Calculated properties

Calculations on CoPd6Te [Fm-3m] (j: 0.3, double counting: fixed, bands: pbesol, kelvin: 600) with PBEsol+DMFT at 600 K with J = 0.3 eV and a fixed double counting, paramagnetic yield a gap in the paramagnetic DMFT spectral function of 0.0 eV, a largest long-lived local moment along one axis in paramagnetic DMFT of 1.80 Bohr magnetons and a largest instantaneous local magnetic moment along one axis from DMFT of 1.93 Bohr magnetons.
With DFT (r2SCAN), we obtain for Na4MoO5 [I4] a heat of formation of -2.06 eV/atom.